Computed values

- orthorhombic BaCu2Zn (Pmmn): DFT (r2SCAN) energy above the convex hull 20 meV atom⁻¹, cohesive energy E_c 2.93 eV/atom, density of states at the Fermi level 0.58 per eV per atom, band-structure Sommerfeld coefficient γ_band 5.44 mJ/(mol K²), ρ_calc 6.12 g/cc
- tetragonal Sc4RuZn3 (P4/mmm): DFT (r2SCAN) energy above the convex hull 2 meV atom⁻¹, cohesive energy E_c 3.84 eV/atom, density of states at the Fermi level 0.61 per eV per atom, band-structure Sommerfeld coefficient γ_band 11.52 mJ/(mol K²), ρ_calc 5.51 g/cc
- hexagonal Nb2Ni12P7 (P-6): DFT (r2SCAN) energy above the convex hull 0.0 meV atom⁻¹, cohesive energy E_c 5.05 eV/atom, density of states at the Fermi level 0.24 per eV per atom, band-structure Sommerfeld coefficient γ_band 11.8 mJ/(mol K²), ρ_calc 7.66 g/cc
- tetragonal ScTi2Cu4 (I4/mmm): DFT (r2SCAN) energy above the convex hull 13 meV atom⁻¹, cohesive energy E_c 4.31 eV/atom, density of states at the Fermi level 0.53 per eV per atom, band-structure Sommerfeld coefficient γ_band 8.68 mJ/(mol K²), ρ_calc 6.51 g/cc
- orthorhombic FePd4Ag (Pmmm): DFT (r2SCAN) energy above the convex hull 43 meV atom⁻¹, cohesive energy E_c 4.08 eV/atom, density of states at the Fermi level 0.50 per eV per atom, band-structure Sommerfeld coefficient γ_band 7.08 mJ/(mol K²), ρ_calc 10.92 g/cc
- monoclinic U4Ni11Ga20 (C2/m): DFT (r2SCAN) energy above the convex hull 2 meV atom⁻¹, cohesive energy E_c 4.14 eV/atom, density of states at the Fermi level 0.46 per eV per atom, band-structure Sommerfeld coefficient γ_band 38.5 mJ/(mol K²), ρ_calc 9.37 g/cc, DFT+SOC formation energy -0.428 eV/atom; vs experiment: density 9.26 g/cm³ (monoclinic, variant of Ho4Ga21Ni10 type, single crystal, X-ray density)
- monoclinic Hf6As2S (C2/m): DFT (r2SCAN) energy above the convex hull 66 meV atom⁻¹, cohesive energy E_c 6.14 eV/atom, density of states at the Fermi level 0.63 per eV per atom, band-structure Sommerfeld coefficient γ_band 13.32 mJ/(mol K²), ρ_calc 12.01 g/cc, DFT+SOC formation energy -0.933 eV/atom
- rhombohedral Mg3Ni2In2 (R-3m): DFT (r2SCAN) energy above the convex hull 15 meV atom⁻¹, cohesive energy E_c 2.93 eV/atom, density of states at the Fermi level 0.31 per eV per atom, band-structure Sommerfeld coefficient γ_band 5.11 mJ/(mol K²), ρ_calc 5.66 g/cc
- rhombohedral La8Ir4Au (R-3m): DFT (r2SCAN) energy above the convex hull 24 meV atom⁻¹, cohesive energy E_c 5.61 eV/atom, density of states at the Fermi level 0.86 per eV per atom, band-structure Sommerfeld coefficient γ_band 26.4 mJ/(mol K²), ρ_calc 7.92 g/cc, DFT+SOC formation energy -0.707 eV/atom
- TaCoB (P21/m): DFT (r2SCAN) energy above the convex hull 20 meV atom⁻¹, cohesive energy E_c 6.89 eV/atom, density of states at the Fermi level 0.36 per eV per atom, band-structure Sommerfeld coefficient γ_band 2.58 mJ/(mol K²), ρ_calc 12.84 g/cc, DFT+SOC formation energy -0.596 eV/atom
- Ca3YS4 (Cmmm): DFT (r2SCAN) energy above the convex hull 15 meV atom⁻¹, cohesive energy E_c 5.17 eV/atom, density of states at the Fermi level 0.22 per eV per atom, band-structure Sommerfeld coefficient γ_band 4.16 mJ/(mol K²), ρ_calc 3.13 g/cc
- tetragonal Sr2Ag4Zn3Al (P-4m2): DFT (r2SCAN) energy above the convex hull 56 meV atom⁻¹, cohesive energy E_c 2.52 eV/atom, density of states at the Fermi level 0.43 per eV per atom, band-structure Sommerfeld coefficient γ_band 10.1 mJ/(mol K²), ρ_calc 6.33 g/cc
- YCuZn3 (Cmcm): DFT (r2SCAN) energy above the convex hull 54 meV atom⁻¹, cohesive energy E_c 2.80 eV/atom, density of states at the Fermi level 0.51 per eV per atom, band-structure Sommerfeld coefficient γ_band 6.05 mJ/(mol K²), ρ_calc 6.74 g/cc
- trigonal Ba6RhAgAu (P-31c): DFT (r2SCAN) energy above the convex hull 17 meV atom⁻¹, cohesive energy E_c 3.00 eV/atom, density of states at the Fermi level 0.62 per eV per atom, band-structure Sommerfeld coefficient γ_band 13.05 mJ/(mol K²), ρ_calc 4.83 g/cc, DFT+SOC formation energy -0.331 eV/atom
- CrPt9Zn2 (P4/mmm): DFT (r2SCAN) energy above the convex hull 0.0 meV atom⁻¹, cohesive energy E_c 5.16 eV/atom, density of states at the Fermi level 0.85 per eV per atom, band-structure Sommerfeld coefficient γ_band 24.1 mJ/(mol K²), ρ_calc 18.16 g/cc, DFT+SOC formation energy -0.343 eV/atom
- hexagonal Y3Ag3Zn2 (P-62m): DFT (r2SCAN) energy above the convex hull 88 meV atom⁻¹, cohesive energy E_c 3.27 eV/atom, density of states at the Fermi level 0.94 per eV per atom, band-structure Sommerfeld coefficient γ_band 17.84 mJ/(mol K²), ρ_calc 6.80 g/cc
- triclinic Ba4InGe (P-1): DFT (r2SCAN) energy above the convex hull 52 meV atom⁻¹, cohesive energy E_c 2.89 eV/atom, density of states at the Fermi level 0.30 per eV per atom, band-structure Sommerfeld coefficient γ_band 4.32 mJ/(mol K²), ρ_calc 4.66 g/cc
- Ru2Pt (P-3m1): DFT (r2SCAN) energy above the convex hull 49 meV atom⁻¹, cohesive energy E_c 6.07 eV/atom, density of states at the Fermi level 0.97 per eV per atom, band-structure Sommerfeld coefficient γ_band 6.90 mJ/(mol K²), ρ_calc 15.54 g/cc, DFT+SOC formation energy 0.027 eV/atom
- orthorhombic LaIn (Cmcm): DFT (r2SCAN) energy above the convex hull 23 meV atom⁻¹, cohesive energy E_c 3.80 eV/atom, density of states at the Fermi level 0.86 per eV per atom, band-structure Sommerfeld coefficient γ_band 4.08 mJ/(mol K²), ρ_calc 6.32 g/cc
- InZr2Te4 (P2/m): r²SCAN+rVV10 energy above the convex hull 50 meV atom⁻¹, cohesive energy E_c 4.38 eV/atom, density of states at the Fermi level 0.39 per eV per atom, band-structure Sommerfeld coefficient γ_band 6.44 mJ/(mol K²), ρ_calc 5.80 g/cc, DFT+SOC formation energy -0.850 eV/atom
- monoclinic La4Ge2N (P21/m): DFT (r2SCAN) energy above the convex hull 50 meV atom⁻¹, cohesive energy E_c 5.08 eV/atom, density of states at the Fermi level 0.18 per eV per atom, band-structure Sommerfeld coefficient γ_band 3.01 mJ/(mol K²), ρ_calc 5.80 g/cc
- monoclinic PdTe2Se2 (C2/m): r²SCAN+rVV10 energy above the convex hull 76 meV atom⁻¹, cohesive energy E_c 3.11 eV/atom, density of states at the Fermi level 0.37 per eV per atom, band-structure Sommerfeld coefficient γ_band 4.40 mJ/(mol K²), ρ_calc 6.34 g/cc, DFT+SOC formation energy -0.133 eV/atom
- monoclinic Ti6Ni5Ir (C2/m): DFT (r2SCAN) energy above the convex hull 34 meV atom⁻¹, cohesive energy E_c 5.35 eV/atom, density of states at the Fermi level 0.67 per eV per atom, band-structure Sommerfeld coefficient γ_band 19.0 mJ/(mol K²), ρ_calc 7.84 g/cc, DFT+SOC formation energy -0.472 eV/atom
- La2NiPd3Ga2 (P3m1): DFT (r2SCAN) energy above the convex hull 46 meV atom⁻¹, cohesive energy E_c 4.57 eV/atom, density of states at the Fermi level 0.54 per eV per atom, band-structure Sommerfeld coefficient γ_band 10.08 mJ/(mol K²), ρ_calc 8.22 g/cc